Simulation summary

Task: estimate the HSE06 hybrid DFT result for RbInSnCl6 (rubidium indium tin chloride) (P312).
Answer: calculated Eg^dir 4.05 eV, calculated band gap with SOC 3.70 eV and calculated direct gap Eg,dir with spin-orbit coupling included 4.04 eV

Task: estimate the rVV10 result for ordered ZrBr2.5Cl0.5 (Amm2).
Answer: cell volume per atom 30 Å³ per atom